r2SCAN gives MnSe8Ti4 (space group No. 216) a formation energy of -1.25 eV/atom. HSE12 predicts that As3N5 (space group No. 15) (at 20 GPa) has a computed smallest direct gap of 3.235 eV. r2SCAN+rVV10 predicts that Cs4Hf3Se14 (space group C2/c) has an average Bader charge of Cs of 0.81 e, an average Bader charge of Hf of 2.02 e and an average Bader charge of Se of -0.66 e. r2SCAN gives a dilute Ni solute in YMoC2 (space group Pnma) (remark: it replaces C; with a chemical potential of 0.0 eV for the replaced atom) an enthalpy of dissolution of the solute from its elemental form of 1.12 eV. r2SCAN+rVV10 with HSE06 band edges gives Rb2P3(011) on top of gadolinium indate (10-10) (remark: 4f levels left out) a valence-band offset (film minus the substrate) of 2.89 eV and a conduction-band offset (film minus the substrate) of 0.710 eV. r2SCAN+rVV10 gives Ag2Nb2S5 (space group Pnma) a density ρ of 5.16 g/cm^3, an energy above the lowest-energy combination of other phases of 36 meV/atom and an atomization energy per atom of 4.76 eV/atom. r2SCAN+rVV10 predicts that C9H16B9CoP2 (space group No. 2) has an average Bader charge of Co of 0.49 e, an average Bader charge of B of 0.59 e, an average Bader charge of C of -0.07 e, an average Bader charge of P of -0.18 e and an average Bader charge of H of -0.30 e. r2SCAN shifted to the HSE06 gap gives K2O12Pu3Zn (space group No. 2) a computed E_onset − Eg of 0.00 eV, an absorption coefficient at 589 nm from direct transitions of 0.00 per μm and an ideal solar cell efficiency for a 0.5 μm thick absorber with direct absorption only of 13.1 %. r2SCAN with HSE06 band edges predicts that a dizirconium silicide/cadmium selenide (0001) Schottky contact (remark: this method failed its lab check) has an electron injection barrier of -0.51 eV and a hole injection barrier of 1.93 eV. r2SCAN+rVV10 predicts that As3Ge2Li (space group No. 9) has a bulk modulus K of 52 GPa. PBEsol on HSE06 bands + SOC predicts that p-type conduction in ordered ZnSe0.875S0.125 (space group No. 216) has a drift mobility at room temperature of 75 cm²/(V s), a weighted carrier mobility at room temperature of 78 cm²/(V s), a D(300 K) of 1.9 cm²/s, a transport relaxation time τ at room temperature of 29 fs, a percent of resistivity from LA and TA phonons (rounded to the nearest 5%) of 5 and a conductivity effective mass at room temperature of 0.68 m₀. DD-RSH-CAM predicts that a native beryllium interstitial in Be2CdSe3 (space group No. 43) has a charge-state transition level (-1/-2) referenced to the VBM of 3.05 eV and a charge-state transition level (-1/-2) under the CBM of 0.80 eV. PBEsol gives AlGaIn3P5 (space group No. 8) (at 4 GPa) (remark: without LO-TO splitting) a top zone-centre optical mode of 449 cm⁻¹. r2SCAN+rVV10 predicts that Y6Rh2AuTe3 (space group C2/m) has a plasma energy of 2.78 eV, an rms Fermi velocity ⟨v_F²⟩^(1/2) of 4.05 ×10⁵ m/s, a ρλ of 28.7 ×10⁻¹⁶ Ω m², a minimum plasma energy ħω_p of 2.51 eV, a maximum Drude plasma frequency of 3.14 eV and a product of bulk resistivity and mean free path (ρ0λ) along the optimal axis of 24.3 ×10⁻¹⁶ Ω m². r2SCAN predicts that Ir3Rh2S8 (space group No. 12) has a perceptual lightness L* of 71, an a* of 1, a yellowness (b*) of -1 and a CIELAB chroma C* of 2. r2SCAN+U predicts that La2NiO6Sn (space group No. 14) (calculated at 600 K) has a wavenumber below which modes carry 50% of the heat in a polycrystal with 100 nm grains of 60 cm⁻¹ and a wavenumber below which modes carry 90% of the heat in a polycrystal with 100 nm grains of 222 cm⁻¹. vdW-DF2 predicts that Hf2InC MAX phase (space group P63/mmc) has a formation energy of -0.54 eV/atom. r2SCAN+rVV10 with HSE06 band edges predicts that ruthenium diboride (001) on lanthanum oxyorthosilicate (10-1) (remark: this method failed a lab check: a barrier's change between two metals on one substrate) has an electron injection barrier of 2.32 eV and a hole injection barrier of 3.92 eV. r2SCAN+U predicts that TlCuHg2F8 (space group P-1) has a dNN(Cu–F) of 1.90 Å, a dNN(Hg–F) of 2.26 Å and a dNN(Tl–F) of 2.31 Å. r2SCAN gives Pd2Pt5Rh (space group No. 69) a magnitude of ms(Rh) with SOC of 0.94 μ_B, a magnitude of ms(Pd) with SOC of 0.23 μ_B, a magnitude of ms(Pt) with SOC of 0.30 μ_B and a total spin mag. moment incl. SO coupling of 2.81 μB per formula unit. HSE06 gives SiTaTi (space group No. 125) (SL with (m, n) = (2, 2)) a formation energy of -0.73 eV/atom. first-order quasi-harmonic phonons in HSE06 (with r2SCAN's k-mesh correction) gives alpha-PbO2-type O2Ti a lowest eigenvalue of the HSE06 thermal expansion tensor αij at room temperature of 5.0 ×10⁻⁶ K⁻¹. r2SCAN+rVV10 predicts that AsFeK (space group No. 129) has an E_hull of 28 meV/atom, an atomization energy per atom of 3.34 eV/atom and a density ρ of 4.18 g/cm^3. HSE06 predicts that C13H8CuN4O6 (space group No. 2) has a computed bandgap energy of 2.15 eV. r2SCAN gives Cu8Sc3Y (space group No. 156) an elastic tensor component C11 of 168 GPa, an elastic tensor component C12 of 81.3 GPa, an elastic tensor component C13 of 74.9 GPa, an elastic tensor component C33 of 191 GPa, an elastic tensor component C44 of 39.7 GPa and an elastic tensor component C14 of 0.9 GPa. r2SCAN+rVV10 predicts that LaBi2Cu2O4S2 (space group I4/mmm) has a plasma energy of 1.66 eV, an rms Fermi velocity ⟨v_F²⟩^(1/2) of 2.19 ×10⁵ m/s, a ρλ of 40.7 ×10⁻¹⁶ Ω m², a minimum plasma energy ħω_p of 0.19 eV, a maximum Drude plasma frequency of 2.03 eV and a product of bulk resistivity and mean free path (ρ0λ) along the optimal axis of 27.3 ×10⁻¹⁶ Ω m². r2SCAN predicts that Ag3Mg5 (space group No. 139) has a spectral width of the indefinite-permittivity range of 0.00 eV and a mean interband ε″ (800–2500 nm) of 19. HSE06+BSE gives GeH2I2 (space group C2/m) a lowest direct exciton binding energy of 0.446 eV, a lowest dipole-allowed exciton energy of 2.684 eV and a BSE refractive index at 589 nm of 3.112. r2SCAN gives AgO6TiW (space group No. 15) an E_hull of 69 meV/atom, an atomization energy per atom of 5.73 eV/atom, a density ρ of 6.66 g/cm^3 and a formation enthalpy with spin-orbit coupling of -2.104 eV/atom. r2SCAN+rVV10 gives Cs2LiInCl6 (space group R-3m) a max. phonon frequency of 318 cm⁻¹, an arithmetic mean of the phonon frequencies of 138 cm⁻¹, a Debye temperature from the mean phonon frequency of 264 K, a width of the largest phonon bandgap of 0 cm⁻¹, a zero-point energy of 25.6 meV/atom and a specific heat at constant volume at 298 K of 0.396 J/g·K. HSE06 gives AsTaY (space group No. 139) ((001) plane strained biaxially by +0.75%) a lowest zone-centre optic mode frequency (negative when imaginary) of 120.6 cm⁻¹. r2SCAN gives Ca2LaO6Ta (space group No. 7) a low-frequency dielectric constant of 28.3. As measured, Ca(La0.5Ta0.5)O3 (alloy, perovskite, P21/c) has a static permittivity of 23 (ceramic, microwave frequency).